First-principles data

ZnSnSb2(100) [I-42d] deposited on InSb(100) [F-43m], lattice match 2 was studied in r²SCAN+rVV10 (remark: not checked against measurements), where its ΔEv (ZnSnSb2 relative to InSb) equals 0.14 eV and its ΔEc (ZnSnSb2 relative to InSb) equals 0.31 eV.

R-3c InF3(0001) on P63/mmc K3Sb(0001) was studied in r²SCAN+rVV10 with HSE06 band edges, where its ΔEv (InF3 relative to K3Sb) equals -5.96 eV and its ΔEc (InF3 relative to K3Sb) equals -0.392 eV.

4H SiC(10-10) deposited on BaAgSb(10-10) [P63/mmc] was studied in r²SCAN+rVV10 with HSE06 band edges, where its ΔEv (SiC relative to BaAgSb) equals -2.01 eV and its ΔEc (SiC relative to BaAgSb) equals 0.777 eV.

GeTe(100) [Fm-3m] deposited on CaO2(001) [I4/mmm] was studied in r²SCAN+rVV10 with HSE06 band edges, where its ΔEv (GeTe relative to CaO2) equals 2.49 eV and its ΔEc (GeTe relative to CaO2) equals -2.34 eV.

AlN(11-20) [P63mc] deposited on Lu2O3(100) [Ia-3] was studied in r²SCAN+rVV10 with HSE06 band edges, where its ΔEv (AlN relative to Lu2O3) equals 0.42 eV and its ΔEc (AlN relative to Lu2O3) equals 0.35 eV.

AlGaAs2(100) [P-4m2] [zincblende (110)] deposited on ZnGeAs2(110) [I-42d] was studied in HSE06 hybrid DFT (remark: not checked against measurements), where its ΔEv (AlGaAs2 relative to ZnGeAs2) equals -0.34 eV and its ΔEc (AlGaAs2 relative to ZnGeAs2) equals 0.38 eV.

AlP(110) [F-43m] deposited on AgGaS2(110) [I-42d], lattice match 2 was studied in r²SCAN+rVV10 with dielectric-dependent hybrid r²SCAN band edges (remark: this method missed its lab check), where its ΔEv (AlP relative to AgGaS2) equals 0.21 eV and its ΔEc (AlP relative to AgGaS2) equals 0.10 eV.

Within r²SCAN+rVV10 with HSE06 band edges, PbZrO3(011) [Pbam] deposited on Cu3AsS4(010) [Pmn21] is found to have a ΔEv (PbZrO3 relative to Cu3AsS4) of -1.01 eV and a ΔEc (PbZrO3 relative to Cu3AsS4) of 1.55 eV.

Within r²SCAN+rVV10 with HSE06 band edges, P4/nmm LaSF(001) on R-3m CaUO4(01-12) is found to have a ΔEv (LaSF relative to CaUO4) of 1.43 eV and a ΔEc (LaSF relative to CaUO4) of 0.19 eV.

Within r²SCAN+rVV10 with HSE06 band edges, Bi2Al4O9(100) [Pbam] deposited on WSe2(0001) [P63/mmc] is found to have a ΔEv (Bi2Al4O9 relative to WSe2) of -0.61 eV and a ΔEc (Bi2Al4O9 relative to WSe2) of 1.83 eV.

InSe(0001) [P63/mmc] deposited on AlInAs2(100) [P-4m2] [zincblende (110)] was studied in r²SCAN+rVV10 with HSE06 band edges, where its ΔEv (InSe relative to AlInAs2) equals -0.41 eV and its ΔEc (InSe relative to AlInAs2) equals -0.68 eV.

MoSe2(0001) [P63/mmc] deposited on PbS(100) [Fm-3m] was studied in r²SCAN+rVV10 with HSE06 band edges, where its ΔEv (MoSe2 relative to PbS) equals -0.881 eV and its ΔEc (MoSe2 relative to PbS) equals 0.0771 eV.

HfZrO4(001) [P-1] [baddeleyite (001)] deposited on ZrO2(110) [Fm-3m] was studied in r²SCAN+rVV10 with HSE06 band edges, where its ΔEv (HfZrO4 relative to ZrO2) equals -0.0975 eV and its ΔEc (HfZrO4 relative to ZrO2) equals 0.275 eV.

Within r²SCAN+rVV10 with HSE06 band edges, MgAs4(100) [P41212] deposited on Cu3NbS4(110) [P-43m] is found to have a ΔEv (MgAs4 relative to Cu3NbS4) of 0.41 eV and a ΔEc (MgAs4 relative to Cu3NbS4) of -0.76 eV.

Within r²SCAN+rVV10 with HSE06 band edges, P-4m2 AlGaAs2(001) [zincblende (100)] on I-42m Cu2CdSnS4(001) is found to have a ΔEv (AlGaAs2 relative to Cu2CdSnS4) of 1.09 eV and a ΔEc (AlGaAs2 relative to Cu2CdSnS4) of 1.77 eV.

Bi2GeTe4(0001) [R-3m] deposited on PbF2(111) [Fm-3m] was studied in r²SCAN+rVV10 with HSE06 band edges, where its ΔEv (Bi2GeTe4 relative to PbF2) equals 2.60 eV and its ΔEc (Bi2GeTe4 relative to PbF2) equals -2.48 eV.

Within r²SCAN+rVV10 with HSE06 band edges, KCl(100) [Fm-3m] deposited on ZnSnSb2(110) [I-42d], lattice match 3 is found to have a ΔEv (KCl relative to ZnSnSb2) of -3.57 eV and a ΔEc (KCl relative to ZnSnSb2) of 2.66 eV.

P4mm PbTiO3(100) on Amm2 BaTiO3(100) was studied in r²SCAN+rVV10 with HSE06 band edges, where its ΔEv (PbTiO3 relative to BaTiO3) equals 0.847 eV and its ΔEc (PbTiO3 relative to BaTiO3) equals 0.189 eV.

Within r²SCAN+rVV10 with HSE06 band edges, SrBiO3(011) [P21/c] deposited on 6H SiC(0001)A, lattice match 2 is found to have a ΔEv (SrBiO3 relative to SiC) of 0.424 eV and a ΔEc (SrBiO3 relative to SiC) of -1.40 eV.

GaF3(01-12) [R-3c] deposited on LaBO3(101) [Pnma] was studied in r²SCAN+rVV10 with HSE06 band edges, where its ΔEv (GaF3 relative to LaBO3) equals -4.14 eV and its ΔEc (GaF3 relative to LaBO3) equals -3.11 eV.

CuBS2(110) [I-42d] deposited on CuInSe2(110) [I-42d] was studied in r²SCAN+rVV10 with HSE06 band edges, where its ΔEv (CuBS2 relative to CuInSe2) equals -0.876 eV and its ΔEc (CuBS2 relative to CuInSe2) equals 1.12 eV.

Cs2TeBr6(100) [Fm-3m] deposited on SrTiO3(100) [Pm-3m] was studied in r²SCAN+rVV10 with HSE06 band edges, where its ΔEv (Cs2TeBr6 relative to SrTiO3) equals 2.08 eV and its ΔEc (Cs2TeBr6 relative to SrTiO3) equals 1.18 eV.

Within r²SCAN+rVV10 with HSE06 band edges, Sr3SiO(010) [Pnma] deposited on SiO2(01-11) [P3221], lattice match 2 is found to have a ΔEv (Sr3SiO relative to SiO2) of 6.15 eV and a ΔEc (Sr3SiO relative to SiO2) of -1.03 eV.

Within r²SCAN+rVV10 with HSE06 band edges, Xe(100) [Fm-3m] deposited on FeBO3(10-11) [R-3c] is found to have a ΔEv (Xe relative to FeBO3) of -0.28 eV and a ΔEc (Xe relative to FeBO3) of 2.95 eV.